r²SCAN run on Zn₂MnPd₂O₈(311̄) surface [C2/m], terminated by O over O and PdO finished: magnetic moment within the atomic spheres of the uppermost Mn atoms = 2.31 μB
r²SCAN run on V₃Te₄(110) surface [C2/m], terminated by Te over V and Te finished: magnetic moment within the atomic spheres of the uppermost V atoms = 2.10 μB
r²SCAN run on NiCu3 [R-3m], (10-14) surface, ending in NiCu3 over NiCu3 finished: magnetic moment within the atomic spheres of the uppermost Ni atoms = 0.57 μB
r²SCAN run on CaMnSn(001) surface [P4/nmm], terminated by Ca over Sn finished: magnetic moment within the atomic spheres of the uppermost Mn atoms = 4.12 μB
r²SCAN run on CaCoN [P42/mmc], (001) surface, ending in half a plane of Ca over CoN (remark: The ionisation energy lies outside the usual range, so it may be wrong) finished: magnetic moment within the atomic spheres of the uppermost Co atoms = 1.46 μB
r²SCAN run on orthorhombic GdScO₃(100) surface, terminated by 2 O over GdO finished: magnetic moment within the atomic spheres of the uppermost Gd atoms = 6.81 μB
r2SCAN+U run on melilite-type Ba₂CoSi₂O₇(001) surface, terminated by 2 Ba over 2 O finished: magnetic moment within the atomic spheres of the uppermost Co atoms = 2.52 μB
r²SCAN run on FeCoAs [P-62m], (10-10) surface, ending in Fe over As finished: magnetic moment within the atomic spheres of the uppermost Fe atoms = 2.88 μB
r²SCAN run on FeNiAl₂(110) surface [P4/mmm], terminated by half a layer of FeNi over 2 Al finished: magnetic moment within the atomic spheres of the uppermost Fe atoms = 3.05 μB
r²SCAN run on Er₂Fe₂Si₂C(001) surface [C2/m], terminated by Si over Fe (remark: 4f moments left out) finished: magnetic moment within the atomic spheres of the uppermost Fe atoms = 1.58 μB
r²SCAN run on orthorhombic MnFeP(101) surface, terminated by MnP over Mn finished: magnetic moment within the atomic spheres of the uppermost Mn atoms = 3.65 μB, magnetic moment within the atomic spheres of the uppermost Fe atoms = 2.21 μB
r²SCAN run on SrCu₃O₄(001) surface [Cmmm], terminated by half a layer of Sr over Cu₃O₄ finished: magnetic moment within the atomic spheres of the uppermost Cu atoms = 0.54 μB